Calculated properties

Compound & Symmetry & Case & Method & Remark & Result \\
\hline
Mg$_2$B$_2$O$_5$ (dimagnesium diborate) & P$\bar{1}$ & Li substituting for Mg, site 2i at 0.27 0.63 0.9 & r²SCAN with HSE06 band edges & further charges may be stable & number of unpaired electrons in the 0 charge state 1; number of unpaired electrons in the -1 charge state 0.00 \\
Al$_2$BiSb & I$\bar{4}$2d & (101) facet, terminated by a half layer of Al, with Bi beneath, from the bulk band edges & HSE06 & - & conduction band minimum below the vacuum level 3.69 eV \\
LaPdBeN & P4/nmm & - & r2SCAN & - & optical dielectric constant (real part, 633 nm) 3.5; imaginary part of the relative permittivity at 633 nm 6.2 \\
cubic Laves phase PuNi2 & Fd-3m & - & r2SCAN & - & DOS at E$_F$ with SOC 0.80 per eV per atom \\
Ta$_4$Ni$_2$C & Fd$\bar{3}$m & - & r2SCAN & - & average net Bader charge per Ta atom 1.00 e; average net Bader charge per Ni atom -0.94 e; average net Bader charge per C atom -2.11 e \\
Mn$_2$VSi & Fm$\bar{3}$m & - & r2SCAN & - & absorption cross section per unit volume of a small sphere in water from 400 to 700 nm 5.5 μm²/μm³; absorption cross section per unit volume of a small sphere in water from 700 to 1350 nm 1.8 μm²/μm³ \\
Co(H$_2$PO$_2$)Cl·H$_2$O & Pbca & - & r2SCAN & - & interlayer sliding barrier 7.01 meV Å⁻²; barrier height for layer gliding (at the higher-barrier gap where there are two) 7.01 meV Å⁻² \\
Au$_2$RuO$_5$ & P2$_1$/c & - & r2SCAN & - & net magnetization 0.00 μB per atom \\
BaCaPt$_2$Ga$_4$ & Amm2 & - & r2SCAN & - & electronic density of states at the Fermi level N(E$_F$) 0.43 per eV per atom \\
Ba$_2$Au$_4$In$_3$Ge & P$\bar{4}$m2 & - & r2SCAN & - & average net Bader charge per Ba atom 1.33 e; average net Bader charge per Au atom -0.97 e; average net Bader charge per In atom 0.42 e; average net Bader charge per Ge atom -0.03 e \\
MnPdPt$_3$Zn$_3$ & Pmmm & - & r²SCAN+rVV10 & - & D(E) averaged from about 0.4 eV below to about 0.4 eV above E$_F$ 0.226 states/eV per atom; DOS spin polarization near E$_F$ -12.10 %; maximum local spin moment 4.146 Bohr magnetons; energy of mixing ΔE$_{mix}$ (reference states: MnPd$_4$Zn$_3$ and MnPt$_4$Zn$_3$, both in space group Pmmm) -12.59 meV atom⁻¹ \\
CsKAl2O4 & Pca21 & - & r2SCAN & - & density 3.81 g cm⁻³; ΔE vs. competing phases 22 meV atom⁻¹; cohesive energy per atom 5.28 eV/atom \\
LaCu3Ru4O12 & Im-3 & - & r2SCAN & - & highest pure quadrupole resonance frequency of oxygen 1.49 MHz \\
ScNbSb & Pnma & - & r2SCAN & - & DOS at E$_F$ with SOC 0.46 per eV per atom \\
zinc orthosilicate-III & Pnma & Zn-on-Si antisite & r²SCAN with HSE06 band edges & further charges may be stable & ZPL of the conduction-band-to-defect transition (initial charge state -1) 1.51 eV; Franck-Condon shift d$_{FC}$ for capture of an electron by a center of charge -1 0.87 eV; avg. phonon energy (e⁻ capture at q = -1) 55 meV; lower-bound estimate of the Huang–Rhys parameter S for electron trapping in charge state -1 15.8; classical nonradiative multiphonon (NMP) barrier for electron capture in charge state -1 0.11 eV; emission peak energy for radiative electron capture in charge state -1 0.63 eV \\
HgV$_2$O$_6$ (mercury(II) metavanadate) & Pbca & - & r2SCAN & - & energy above the convex hull 0.0 meV atom⁻¹; cohesive energy per atom 5.04 eV/atom; density 6.26 g cm⁻³; formation enthalpy with spin-orbit coupling -2.050 eV/atom \\